Computed values

Within r²SCAN+U, FeCrVO7 (Cc) is found to have a total magnetic moment per atom of 0.0 μB per atom.
Within r2SCAN, NaAgO (I4/mmm, No. 139) is found to have a ρ_calc of 4.77 g/cm³, a formation energy ΔEcp relative to the most competing phases of -37 meV atom⁻¹ and an atomization energy per atom of 3.17 eV per atom.
Within HSE06, MnSn(BO3)2 (R-3) is found to have a computed Eg^dir of 4.07 eV.
In experiments on TiN (Fm-3m) at ambient pressure, the plasma energy is 7 eV. Within RPBE, TiN (P = 3 GPa) is found to have an electronic density of states near the Fermi level (within about 0.2 eV) of 0.437 states/eV per atom, an average Fermi velocity of 6.837 10⁵ m/s, an orientationally averaged unscreened plasma frequency of 7.562 eV and a directionally averaged resistivity–mean free path product of 6.098 10⁻¹⁶ Ω m².
Within DD-RSH-CAM with spin-orbit coupling, In2SnBr6 (R3, No. 146) is found to have a computed smallest vertical gap relative to the band gap Eg, both from DD-RSH-CAM of 0.59 eV.
Th3Cd2C (Pmmm) was studied in r2SCAN, where its r.m.s. velocity on the Fermi surface equals 3.40 10⁵ m/s.
Ti4NiP (P4/mcc) (-0.75% biaxial strain in the (100) plane) was studied in revPBE, where its computed electronic band gap equals 0.0 eV.
Cs4ClF3 (Pm-3m, No. 221) was studied in PBEsol, where its conduction-band effective mass equals 0.42 m0.
Within GLLB-SC, tetragonal perovskite PbTiO3 (P = 5 GPa) is found to have a computed direct gap Eg,dir of 3.241 eV.
Zr2TcAg (Fm-3m, No. 225) was studied in linear response in PBEsol, where its dimensionless e-ph coupling constant equals 0.49.
Within HSE06, Rb6B16N16Te3 (P312, No. 149) is found to have a computed electronic band gap of 2.4 eV.
Within r²SCAN+rVV10, LuSc2Tc (Fm-3m) is found to have a V/N of 20 Å³ per atom.